Computed values

formula  symmetry  system  theory  surface energy [J/m²]
(101)-oriented NiPt4 surface  I4/m, #87  top layer a half-occupied layer of Ni, then Pt  r²SCAN  1.94
HfTi6Sn4  R-3m  (10-11) surface, 14.3 Å film  GGA-PBEsol  1.79